[r²SCAN+U shifted to the HSE06 gap] cubic CsMnF3 in Pm-3m: n_∞ = 1.58, high-frequency dielectric constant = 2.49, 589 nm refractive index = 1.59, Abbe number V_d = 74, absorption threshold for vertical transitions at α = 1 μm⁻¹ = 6.93 eV, theoretical onset–gap separation (E_onset − E_gap) = 0.85 eV; vs experiment: CsMnF3 (phase not stated): refractive index 1.527 (298 K, mean index)
[r²SCAN+U shifted to the HSE06 gap] Mg2FeO2(BO3) in Pbam: n_∞ = 1.84, high-frequency dielectric constant = 3.37, 589 nm refractive index = 1.88, optical anisotropy Δn in the long-wavelength limit = 0.059, birefringence at a wavelength of 589 nm = 0.071, Abbe number V_d = 26; vs experiment: refractive index 1.85 (ludwigite, at 589 nm, least principal value)
[r²SCAN shifted to the HSE06 gap+SOC] Li2Ca2BiSb in P-6m2: n_∞ = 3.14, high-frequency dielectric constant = 9.83, 589 nm refractive index = 3.86, optical anisotropy Δn in the long-wavelength limit = 0.235, birefringence at a wavelength of 589 nm = 0.247, absorption threshold for vertical transitions at α = 1 μm⁻¹ = 1.35 eV
[r²SCAN shifted to the HSE06 gap] PbHg2TeO6 in R-3: n_∞ = 2.33, high-frequency dielectric constant = 5.44, 589 nm refractive index = 2.52, optical anisotropy Δn in the long-wavelength limit = 0.183, birefringence at a wavelength of 589 nm = 0.237, absorption threshold for vertical transitions at α = 1 μm⁻¹ = 2.83 eV
[r²SCAN shifted to the HSE06 gap] RbAcCuO3 in C2/m: n_∞ = 2.11, high-frequency dielectric constant = 4.47, 589 nm refractive index = 2.28, optical anisotropy Δn in the long-wavelength limit = 0.658, birefringence at a wavelength of 589 nm = 0.986, absorption threshold for vertical transitions at α = 1 μm⁻¹ = 3.27 eV
[r²SCAN+U shifted to the HSE06 gap] RaFeAtO6 in P312: n_∞ = 2.00, high-frequency dielectric constant = 4.01, 589 nm refractive index = 2.13, optical anisotropy Δn in the long-wavelength limit = 0.103, birefringence at a wavelength of 589 nm = 0.158, absorption threshold for vertical transitions at α = 1 μm⁻¹ = 2.32 eV
[r²SCAN+rVV10 shifted to the HSE06 gap] BaAgAuSe2 in Cmme: n_∞ = 2.86, high-frequency dielectric constant = 8.16, 589 nm refractive index = 3.34, optical anisotropy Δn in the long-wavelength limit = 0.350, birefringence at a wavelength of 589 nm = 0.778, absorption threshold for vertical transitions at α = 1 μm⁻¹ = 1.90 eV
[r²SCAN shifted to the HSE06 gap] Y2(CN2)NI in Cmmm: n_∞ = 2.28, high-frequency dielectric constant = 5.20, 589 nm refractive index = 2.37, optical anisotropy Δn in the long-wavelength limit = 0.153, birefringence at a wavelength of 589 nm = 0.167, Abbe number V_d = 20
[r²SCAN+rVV10 shifted to the HSE06 gap] Na2SnSe3 in P21/c: n_∞ = 2.34, high-frequency dielectric constant = 5.48, 589 nm refractive index = 2.57, optical anisotropy Δn in the long-wavelength limit = 0.111, birefringence at a wavelength of 589 nm = 0.114, absorption threshold for vertical transitions at α = 1 μm⁻¹ = 2.39 eV
[r²SCAN+rVV10 shifted to the HSE06 gap] C8H8CaO8 in P-1: n_∞ = 1.76, high-frequency dielectric constant = 3.11, 589 nm refractive index = 1.83, optical anisotropy Δn in the long-wavelength limit = 0.408, birefringence at a wavelength of 589 nm = 0.480, Abbe number V_d = 13
[r²SCAN+rVV10 shifted to the HSE06 gap] InTcI6 in C2/m: n_∞ = 2.49, high-frequency dielectric constant = 6.22, 589 nm refractive index = 2.67, optical anisotropy Δn in the long-wavelength limit = 0.441, birefringence at a wavelength of 589 nm = 0.088, absorption threshold for vertical transitions at α = 1 μm⁻¹ = 1.64 eV
[r²SCAN shifted to the HSE06 gap] Cu2TiS3 in C2/m: n_∞ = 3.34, high-frequency dielectric constant = 11.1, 589 nm refractive index = 3.98, optical anisotropy Δn in the long-wavelength limit = 0.254, birefringence at a wavelength of 589 nm = 0.463, absorption threshold for vertical transitions at α = 1 μm⁻¹ = 1.31 eV